- BaYAgSSe2 (space group Cmcm, no. 63), point defect Bi_Se, 1 of 12 replaced: PBEsol calculated energy gap between occupied and unoccupied states 0.000 eV
- Sr2AuZn3 (space group Fmmm, no. 69): r2SCAN elastic tensor component C11 47.5 GPa, elastic tensor component C12 29.9 GPa, elastic tensor component C13 31.1 GPa, elastic tensor component C22 78.0 GPa, elastic tensor component C23 47.8 GPa, elastic tensor component C33 77.8 GPa
- SrV4O10 (space group Cm, no. 8): r2SCAN+U and HSE06 elastic tensor component C11 178 GPa, elastic tensor component C12 89.0 GPa, elastic tensor component C13 57.4 GPa, elastic tensor component C22 269 GPa, elastic tensor component C23 69.6 GPa, elastic tensor component C33 107 GPa
- Cu2NiTe3 (space group P21/m): r2SCAN+rVV10 heat of formation -0.1 eV/atom
- face-centered cubic Pt(110)/orthorhombic Pb3O4(100) interface: r2SCAN+rVV10 with HSE06 band edges (remark: this method failed a lab check: a barrier's change between two metals on one substrate) φ_Bn 0.426 eV, φ_Bp 1.32 eV
- Ga5SnSb3Te (space group P1, no. 1), temperature: 300, mass of: Ga, mass: 114.8: Boltzmann equation in r2SCAN+rVV10, with Ga's mass set to 114.8 Tr(κ_ph)/3 at room temperature from the phonon Boltzmann equation at the r2SCAN level, with one atomic species assigned a different mass 9.91 W m-1 K-1, largest eigenvalue of κ_lat (r2SCAN, phonon BTE, T = 300 K, one element's mass altered) 10.09 W m-1 K-1, lattice thermal conductivity along the least conductive direction at room temperature (BTE, r2SCAN, one element's atomic mass modified) 9.71 W m-1 K-1, κ_L,max/κ_L,min at room temperature (r²SCAN, BTE, mass of one element modified) 1.04, orientationally averaged lattice thermal conductivity κ_l at room temperature with monoisotopic elements and mass substitution on one species (Peierls–Boltzmann equation, r2SCAN) 10.07 W m-1 K-1, r²SCAN BTE mode-averaged phonon linewidth normalized by frequency at room temperature with mass substitution on one element 0.90 %
- RbTlZn2Cl8 (space group P-1, no. 2): r2SCAN+rVV10 barycentre of the filled part of the Zn 3d band referenced to the valence band edge E_v -5.02 eV, chlorine 3p occupation number per atom 5.6, barycentre of the filled part of the Cl 3p band referenced to the valence band edge E_v -1.38 eV
- zirconium titanate (space group P2/c, no. 13): r2SCAN+U magnetization M 0.0 μ_B/atom
- Sb2Se2S (space group R-3m): rev-vdW-DF2 average volume per atom 26 Å^3/atom
- Fm-3m RbH(100) on P42/mnm MgF2(100): r2SCAN+rVV10 work per unit area to separate the interface into two free surfaces 0.347 J/m2, shortest interatomic distance across the interface 1.90 angstrom, interface dipole -1.68 eV
- CaCu3O4 (space group Pm-3n, no. 223): r2SCAN (remark: without LO-TO splitting) maximum zone-center phonon frequency (no LO-TO splitting) 541 cm-1
- La2SbTe (space group R3m, no. 160): optB88-vdW density of electronic states g(E) within roughly 0.2 eV on either side of the Fermi level 0.708 states/eV per atom, mean Fermi speed 3.112 10⁵ m/s
- Sr3Fe2CmO8 (space group Amm2): r2SCAN+U shifted to the HSE06 gap long-wavelength refractive index 2.83, electronic dielectric constant 7.99, birefringence Δn at long wavelengths 0.890, Δn at 589 nm 1.383, threshold energy for direct absorption of 1 per micrometer 1.18 eV
- Zr2Ni2InSb (space group Pm): r2SCAN indium 5p occupation number per atom 2.6, barycentre of the filled part of the In 5p band referenced to the valence band edge E_v -1.88 eV, antimony 5s occupation number per atom 1.5, barycentre of the filled part of the Sb 5s band referenced to the valence band edge E_v -10.36 eV, antimony 5p occupation number per atom 3.7, barycentre of the filled part of the Sb 5p band referenced to the valence band edge E_v -3.70 eV
- Cs2TiBr4F2 (space group C2/m, no. 12): r2SCAN+rVV10 convex hull distance ΔE_hull 42 meV atom⁻¹, cohesive energy 3.91 eV/atom, density 4.24 g/cm^3
- MgSiF6 (space group R-3): HSE03 lowest optical phonon frequency at Γ (imaginary shown as negative) 60.84 cm-1
- NiPd2Cu2 (space group C2/m, no. 12): r2SCAN ρ × λ (worst axis) 13.4 ×10⁻¹⁶ Ω m², charge-current spin polarization P_j 46 %
- NiPd2Sb2 (space group Ibam, no. 72): r2SCAN unscreened Drude plasma energy 4.50 eV, minimum unscreened ħω_p over polarizations 4.06 eV, lowest bulk plasmon energy 16.31 eV, plasmonic FOM (−Re ε/Im ε) at 633 nm 0.26, solar-weighted absorptance of an optically thick sample 37 %, T_vis of a 10 nm film 21 %
- Cs2HgSn3S8 (space group P212121, no. 19): rVV10 calculated lowest direct bandgap 1.24 eV; vs expt.: band gap 2.72 eV (orthorhombic)
- KTaAs2 (space group I-42d, no. 122), (001) plane strained biaxially by +0.8%: PBEsol strain energy 0.388 meV atom⁻¹, ⟨σ_∥⟩ (tension positive) 0.235 GPa
- Ag2Te2S (space group C2/m, no. 12): r2SCAN+rVV10 ρ × λ (worst axis) 37.4 ×10⁻¹⁶ Ω m²
- BaCuNiF7 (space group C2, no. 5): r2SCAN+U G 33.9 GPa, Young's modulus of elasticity 87.5 GPa, Poisson's coefficient ν 0.29, density 5.12 g/cm^3, bulk modulus (K) 69.4 GPa, elastic anisotropy index Aᵁ 0.43
- Ti2AuAl2 (space group P4/mbm, no. 127): r2SCAN volume-normalized absorption cross section of a small nanosphere in water (400–700 nm) 14 μm²/μm³, volume-normalized absorption cross section of a small nanosphere in water (700–1350 nm) 4.5 μm²/μm³
- NaCuZrTe2S (space group C2/m, no. 12): r2SCAN unsigned quadrupole coupling constant (QCC) of Cu 3.52 MHz, highest NQR transition frequency for Cu 1.99 MHz, V_zz at the S nucleus -2.53 ×10²¹ V/m², EFG asymmetry parameter η at the S site 0.94, unsigned quadrupole coupling constant (QCC) of S 4.24 MHz, highest NQR transition frequency for S 2.41 MHz